Calculated properties

r2SCAN predicts that Ga4ZnIr5 [P4/mmm, #123] has a calculated band gap of 0.00 eV.

TM gives InHgPS [R3m, #160] a calculated band gap of 0.29 eV.

HSE06 predicts that MgP2O6 [P-31m, #162] has a calculated band gap of 8.49 eV.

HSE06 predicts that CuZn2GaS4 [I-42m] has a calculated band gap of 2.58 eV.

r2SCAN+rVV10 gives PtCoGe2Si2 [R-3m, #166] a calculated band gap of 0.00 eV.

HISS+SOC gives Cd3AgLa2 [P-6m2, #187] (keeping the La2AgIn3 lattice) a calculated band gap of 0.00 eV.

HSE06 predicts that KRb3Sb2O5 [Cm, #8] has a calculated band gap of 4.07 eV.

DD-r2SCANH+SOC predicts that TiCsKRbOF5 [Imm2, #44] has a calculated band gap of 9.31 eV.

HSE06 predicts that MnRe3Ga4Si4 [I4mm] (-1.5% uniaxial strain along [110]) has a calculated band gap of 0.72 eV.

EV93 predicts that Cd4Mg2S3Se3 [P2/m, #10] has a calculated band gap of 0.46 eV.

r2SCAN predicts that Zr2VRh5 [Pbam] has a calculated band gap of 0.00 eV.

BEEF-vdW predicts that CuSbSn [P4/nmm, #129] has a calculated band gap of 0.00 eV.

HISS gives Ga3In2P3As2 [R3m, #160] a calculated band gap of 1.31 eV.

HSE06 predicts that MoN [Pnma, #62] has a calculated band gap of 0.00 eV. In the lab, MoN (hexagonal, ordered, P63mc) shows a band gap of 0 eV (a metal, no gap).

HSE06 gives Ag2EuSiSe4 [I222, #23] a calculated band gap of 0.87 eV.

r2SCAN predicts that AlAgV [P4/nmm, #129] has a calculated band gap of 0.00 eV.

TASK gives triclinic CaGe2O5 a calculated band gap of 4.49 eV.

HSE06 predicts that RhRu2 [R32, #155] has a calculated band gap of 0.00 eV.

r2SCAN gives Sc3NCl3 [I4132, #214] a calculated band gap of 0.00 eV.

HSE06 gives Co5Ta2Ti3Li3Ge5 [C2, #5] a calculated band gap of 1.68 eV.

r2SCAN+U+rVV10 gives TiNi2BiO6 [Pnma, #62] a calculated band gap of 0.29 eV.

r2SCAN+rVV10 predicts that C7H17CoF3N5O6S [P21] has a calculated band gap of 3.20 eV.

HSE06 predicts that Ag2POF5 [Imm2, #44] has a calculated band gap of 3.78 eV.

HSE06 gives VCsHP3O10 [C2/c, #15] a calculated band gap of 3.46 eV.

HSE06 gives TiSrSb [I4/mmm, #139] (biaxially strained by +0.5% in the (110) plane) a calculated band gap of 0.00 eV.

PBEsol+SOC predicts that ZnIr2Mn [Fm-3m, #225] (remark: not the ground state) has a calculated band gap of 0.00 eV.

HSE06 gives ScPaTe4 [C2/m] a calculated band gap of 1.43 eV.

HSE06 gives Mg2Rb4IClBr6 [C2/m, #12] a calculated band gap of 4.35 eV.

HSE06 gives La2PbBr2 [P-3m1, #164] a calculated band gap of 0.48 eV.

HSE06 gives C4H4Li2O6 [P21/c, #14] a calculated band gap of 5.71 eV.

HSE06@PBE gives LuYLi2F8 [I-4, #82] a calculated band gap of 10.34 eV.

HSEsol predicts that Pd2AuAgSr2Si4 [C222, #21] has a calculated band gap of 0.00 eV.